[r²SCAN] Ti2Fe3Al in P4/mmm: unit-cell volume (6 atoms) = 73.74 Å³
[optPBE-vdW] rhombohedral Bi1 Sb3 Se3 in R-3m, no. 166: cell volume V (hexagonal axes) = 1283 Å³, number of formula units Z = 6